DFT results

Crystal, Space group, Functional, Result
Ca2Zn7In, "P-4m2, No. 115", r2SCAN meta-GGA, interband ε2 (0.5 eV) 60; interband ε2 (0.75 eV) 38; interband ε2 (1 eV) 21; interband ε2 (1.25 eV) 18; interband ε2 (1.5 eV) 17; interband ε2 (2 eV) 12
TiCuGaAl, "Pmmm, No. 47", r2SCAN meta-GGA, interband ε2 (0.5 eV) 24; interband ε2 (0.75 eV) 23; interband ε2 (1 eV) 22; interband ε2 (1.25 eV) 19; interband ε2 (1.5 eV) 17; interband ε2 (2 eV) 17
Zr3SbSe8, R-3m, r²SCAN+rVV10, interband ε2 (3 eV) 4.9; interband ε2 (5 eV) 14
La4Zn3Bi8, "I-42m, No. 121", r²SCAN+rVV10, interband ε2 (0.5 eV) 14; interband ε2 (0.75 eV) 11; interband ε2 (1 eV) 15; interband ε2 (1.25 eV) 16; interband ε2 (1.5 eV) 16; interband ε2 (2 eV) 22
ScMg4Zn7, "P3m1, No. 156", r2SCAN meta-GGA, interband ε2 (0.5 eV) 126; interband ε2 (0.75 eV) 91; interband ε2 (1 eV) 64; interband ε2 (1.25 eV) 48; interband ε2 (1.5 eV) 43; interband ε2 (2 eV) 32
YbRh3B2, "P6/mmm, No. 191", r2SCAN meta-GGA, interband ε2 (0.5 eV) 72; interband ε2 (0.75 eV) 33; interband ε2 (1 eV) 20; interband ε2 (1.25 eV) 20; interband ε2 (1.5 eV) 18; interband ε2 (2 eV) 18
MgRhZn, Amm2, r2SCAN meta-GGA, interband ε2 (3 eV) 9.9; interband ε2 (5 eV) 6.9
ScZr3, "Pmm2, No. 25", r2SCAN meta-GGA, interband ε2 (3 eV) 15; interband ε2 (5 eV) 7.3
SrRh5As2, Immm, r2SCAN meta-GGA, interband ε2 (0.5 eV) 53; interband ε2 (0.75 eV) 51; interband ε2 (1 eV) 46; interband ε2 (1.25 eV) 32; interband ε2 (1.5 eV) 30; interband ε2 (2 eV) 21
Ta5CuS, F-43m, r2SCAN meta-GGA, interband ε2 (0.5 eV) 78; interband ε2 (0.75 eV) 43; interband ε2 (1 eV) 35; interband ε2 (1.25 eV) 35; interband ε2 (1.5 eV) 27; interband ε2 (2 eV) 22
BiGe2Te4, Cmcm, r²SCAN+rVV10, interband ε2 (3 eV) 15; interband ε2 (5 eV) 4.7
filled skutterudite YbCo4P12, -, r2SCAN meta-GGA, interband ε2 (0.5 eV) 40; interband ε2 (0.75 eV) 16; interband ε2 (1 eV) 11; interband ε2 (1.25 eV) 11; interband ε2 (1.5 eV) 8.7; interband ε2 (2 eV) 5.6
Mg5InSn6, Immm, r2SCAN meta-GGA, interband ε2 (0.5 eV) 127; interband ε2 (0.75 eV) 69; interband ε2 (1 eV) 35; interband ε2 (1.25 eV) 26; interband ε2 (1.5 eV) 19; interband ε2 (2 eV) 19
Ru2Ir3, "C2/c, No. 15", r2SCAN meta-GGA, interband ε2 (0.5 eV) 76; interband ε2 (0.75 eV) 48; interband ε2 (1 eV) 36; interband ε2 (1.25 eV) 43; interband ε2 (1.5 eV) 37; interband ε2 (2 eV) 36
CuAgZn, Imm2, r2SCAN meta-GGA, interband ε2 (3 eV) 4.3; interband ε2 (5 eV) 4.0
MgHf8, I4/mmm, r2SCAN meta-GGA, interband ε2 (0.5 eV) 89; interband ε2 (0.75 eV) 61; interband ε2 (1 eV) 47; interband ε2 (1.25 eV) 37; interband ε2 (1.5 eV) 28; interband ε2 (2 eV) 18
Hf2BN, "Cmcm, No. 63", r2SCAN meta-GGA, interband ε2 (0.5 eV) 50; interband ε2 (0.75 eV) 42; interband ε2 (1 eV) 33; interband ε2 (1.25 eV) 27; interband ε2 (1.5 eV) 28; interband ε2 (2 eV) 16
Mg2Ti, P-3m1, r2SCAN meta-GGA, interband ε2 (3 eV) 9.0; interband ε2 (5 eV) 2.4
ZrNb2Ir, "F-43m, No. 216", r2SCAN meta-GGA, interband ε2 (3 eV) 19; interband ε2 (5 eV) 13
Fe5Ir, "Cmmm, No. 65", r2SCAN meta-GGA, interband ε2 (3 eV) 17; interband ε2 (5 eV) 6.9
NiIr2Zn, "Cm, No. 8", r2SCAN meta-GGA, interband ε2 (0.5 eV) 124; interband ε2 (0.75 eV) 87; interband ε2 (1 eV) 57; interband ε2 (1.25 eV) 40; interband ε2 (1.5 eV) 38; interband ε2 (2 eV) 32
Mg2AuZn, Cmcm, r2SCAN meta-GGA, interband ε2 (0.5 eV) 56; interband ε2 (0.75 eV) 39; interband ε2 (1 eV) 53; interband ε2 (1.25 eV) 59; interband ε2 (1.5 eV) 49; interband ε2 (2 eV) 24
Sr2PdAu2, "C2/m, No. 12", r2SCAN meta-GGA, interband ε2 (3 eV) 7.7; interband ε2 (5 eV) 4.2
AcAlIO6, "P312, No. 149", r2SCAN meta-GGA, interband ε2 (3 eV) 0.32; interband ε2 (5 eV) 0.30
ScZrGa6, P4/mmm, r2SCAN meta-GGA, interband ε2 (0.5 eV) 117; interband ε2 (0.75 eV) 44; interband ε2 (1 eV) 26; interband ε2 (1.25 eV) 22; interband ε2 (1.5 eV) 22; interband ε2 (2 eV) 28
Ta4Nb5Au, "P4/mmm, No. 123", r2SCAN meta-GGA, interband ε2 (0.5 eV) 126; interband ε2 (0.75 eV) 68; interband ε2 (1 eV) 41; interband ε2 (1.25 eV) 34; interband ε2 (1.5 eV) 22; interband ε2 (2 eV) 18
Pd4Cu4Ag, P-1, r2SCAN meta-GGA, interband ε2 (0.5 eV) 38; interband ε2 (0.75 eV) 35; interband ε2 (1 eV) 37; interband ε2 (1.25 eV) 31; interband ε2 (1.5 eV) 24; interband ε2 (2 eV) 17
Ag2AuSn4, C2/m, r2SCAN meta-GGA, interband ε2 (0.5 eV) 106; interband ε2 (0.75 eV) 79; interband ε2 (1 eV) 61; interband ε2 (1.25 eV) 46; interband ε2 (1.5 eV) 34; interband ε2 (2 eV) 20
CaNi2Cu10, Fmmm, r2SCAN meta-GGA, interband ε2 (3 eV) 10; interband ε2 (5 eV) 4.8
MoRhCu, "Imm2, No. 44", r2SCAN meta-GGA, interband ε2 (0.5 eV) 52; interband ε2 (0.75 eV) 56; interband ε2 (1 eV) 47; interband ε2 (1.25 eV) 37; interband ε2 (1.5 eV) 28; interband ε2 (2 eV) 31
ScMgZnAl, "Pmmm, No. 47", r2SCAN meta-GGA, interband ε2 (3 eV) 15; interband ε2 (5 eV) 8.0
Sr2Pd4AuAs3, "P-4m2, No. 115", r2SCAN meta-GGA, interband ε2 (0.5 eV) 46; interband ε2 (0.75 eV) 33; interband ε2 (1 eV) 24; interband ε2 (1.25 eV) 16; interband ε2 (1.5 eV) 13; interband ε2 (2 eV) 13